Computed values

* hexagonal Mn3Ti3SiAs2 (space group P-62m), (10-10) slab, terminated by Ti over As: r2SCAN surface relaxation Δz of the outer Ti atoms (relative to the slab center, outward positive) -0.22 Å
* hexagonal Ta7LaO19 (space group P-6c2), T = 300 K: r2SCAN lattice thermal conductivity along the a axis within a single 100 nm grain 1.2 W/mK, intragrain lattice thermal conductivity along b for a grain size of 100 nm 1.2 W/mK, c-axis lattice thermal conductivity of a single 100 nm grain 2.0 W/mK
* monoclinic BiSc4Sb2Te (space group P2/m): r2SCAN+rVV10 Im ε_inter at ħω = 0.5 eV 6.7, Im ε_inter at ħω = 0.75 eV 8.2, Im ε_inter at ħω = 1 eV 9.6, Im ε_inter at ħω = 1.25 eV 11, Im ε_inter at ħω = 1.5 eV 11, Im ε_inter at ħω = 2 eV 12
* tetragonal K4Cd4As2BiSb (space group I4mm), ε_biax = -3.6% in the (110) plane: HSEsol calculated electronic band gap 0.41 eV
* Ba2YZrO6 (space group C2/m): HSE06 magnitude of the largest O magnetic moment within atomic spheres 0.25 μB
* Lu3Si5 on top of GaAs(001): r2SCAN interfacial energy 0.22 J/m^2
* tetragonal Al2Mn2TbC (space group P4/mmm): r2SCAN (remark: 4f moments left out) net magnetic moment μ 0.00 μB/atom
* tetragonal Ga2CuAsTe2 (space group I-4m2), missing copper atom (v_Cu): r2SCAN+rVV10 with HSE06 band edges transition level ε(0/-) measured from the VBM 0.03 eV, transition level ε(0/-) measured down from the CBM 0.91 eV